DFT results

When In2CsAsS2 (space group P-4m2) is calculated with r²SCAN+rVV10, the ΔH_f is -0.87 eV/atom.

When Ti6Co16Si7 (space group R-3m) is calculated with DFT (r2SCAN), the ΔH_f is -0.59 eV/atom.

We ran r²SCAN+rVV10 on α-GaGeTe and found that its ΔH_f is -0.28 eV/atom.

We ran DFT (r2SCAN) on AgGdF4 (space group I4_1/amd) and found that its ΔH_f is -3.29 eV/atom.

When Mg9La2Sb8 (space group C2) is calculated with r²SCAN+rVV10, the ΔH_f is -0.69 eV/atom.

We ran DFT (PBE) on perovskite-type NbRbO3 (space group Amm2) and found that its ΔH_f is -2.45 eV/atom.

We ran r²SCAN+rVV10 on Li3H2 (space group P-3m1) and found that its ΔH_f is -0.34 eV/atom.

When ScPS (space group Cmcm) is calculated with DFT (r2SCAN), the ΔH_f is -1.47 eV/atom.

When rock-salt YS (space group Fm-3m) is calculated with r²SCAN+rVV10, the ΔH_f is -2.31 eV/atom.

We ran r²SCAN+U on CrFeO3 (space group Cmc2_1) and found that its ΔH_f is -1.99 eV/atom.

When TlF (space group I-43m) is calculated with DFT (PBE), the ΔH_f is -1.63 eV/atom. As measured, TlF (Pbcm) has a formation enthalpy of -325 kJ/mol (298 K).

When LiBO2 (space group I-42d) is calculated with DFT (PBEsol), the ΔH_f is -2.47 eV/atom. As measured, LiBO2 (P21/c) has a formation enthalpy of -1032.2 kJ/mol (298.15 K).